triclinic LiAgGeO2 (P1) was studied in r²SCAN, where its magnetic moment equals 0.00 μB per formula unit.
Within r2SCAN-L, Mn5Tl2Al (I4/mmm) (remark: not the ground state) is found to have a magnetic moment of 11.05 μB per formula unit.
orthorhombic RbNiF4 (Pmmn) was studied in r²SCAN, where its magnetic moment equals 0.00 μB per formula unit.
Within r2SCAN+rVV10, trigonal RbTb2AsTe2 (P-3m1) (remark: 4f moments left out) is found to have a magnetic moment of 0.00 μB per formula unit.